Calculated properties

We ran WC on YAu2Si2 [#139] and found that its cell volume is 182.0 Å³ and its number of atoms in the cell is 10.

When ScInAlGaO6 [#146] is calculated with MACE-MPA-0 (machine-learned potential), the cell volume (hexagonal axes) is 322.6 Å³ and the number of atoms in the cell is 30.

We ran PET-OMAD-S (machine-learned potential) on Bi2O2Se [I4/mmm] and found that its cell volume (Z = 2) is 181.9 Å³.

We ran HSE06 on InGaAl4Sb2As4 [#8] and found that its cell volume is 619.1 Å³ and its number of atoms in the cell is 24.

We ran HSE06 on TaAg2Al2Ge [#139] and found that its cell volume is 409.9 Å³ and its number of formula units Z is 4.

We ran r2SCAN on TmVO4 [I41/amd] and found that its cell volume (24 atoms) is 306.5 Å³.

When Pd8Zn3P2 [#65] is calculated with r2SCAN, the cell volume (Z = 2) is 392.6 Å³.

When Bi2Te3 [Cm] is calculated with GFN1-xTB (tight binding), the cell volume (10 atoms) is 301.2 Å³ and the volume per atom is 30.12 Å³.

When Ba2ZrSnO6 [#123] is calculated with r2SCAN, the cell volume is 145.0 Å³, the number of atoms in the cell is 10 and the volume per atom is 14.50 Å³.

We ran r2SCAN+rVV10 on ordered ZnTe0.25S0.75 [#215] and found that its cell volume (8 atoms) is 171.1 Å³.

We ran optB88-vdW on BaCd2S3 [#65] and found that its cell volume is 336.2 Å³ and its number of atoms in the cell is 12.

We ran PBEsol on AlCu [#65] and found that its cell volume is 177.5 Å³ and its number of formula units Z is 6.

When Cs2Ag3ZrF12 [R-3m] is calculated with r2SCAN, the cell volume (hexagonal axes) is 1044 Å³ and the number of atoms in the cell is 54.

We ran PBE+D3(BJ) on Sn3CuO4 [P4mm] and found that its cell volume (8 atoms) is 135.7 Å³ and its volume per atom is 16.96 Å³.

When EuPt2NiGe2 [#194] is calculated with PBE+U, the cell volume (12 atoms) is 224.6 Å³ and the volume per atom is 18.72 Å³.

When ZrAgPb [I4/mmm] is calculated with MACE-MPA-0 (machine-learned potential), the cell volume is 270.7 Å³ and the number of atoms in the cell is 12.

We ran r2SCAN on SrCaSi [P42/mmc] and found that its cell volume (6 atoms) is 203.8 Å³.

When K2BaO2 [P-3m1] is calculated with r2SCAN+rVV10, the cell volume is 103.7 Å³ and the number of formula units Z is 1.

We ran PET-OMat-S (machine-learned potential) on Cu4Ni [#87] and found that its cell volume is 115.3 Å³ and its number of atoms in the cell is 10.

When La3YIn4 [#123] is calculated with r2SCAN, the cell volume is 238.4 Å³, the number of formula units Z is 1 and the volume per atom is 29.79 Å³.

We ran LDA on L12 Fe3Ge and found that its cell volume (4 atoms) is 44.52 Å³.

When Ca2Cd3O5 [C2/m] is calculated with r2SCAN, the cell volume (40 atoms) is 531.2 Å³.

When InGaLu2O6 [C2/m] is calculated with PBEsol, the cell volume (20 atoms) is 224.6 Å³.

When GaAl3N4 [#156] is calculated with PBEsol, the cell volume is 85.52 Å³ and the number of formula units Z is 1.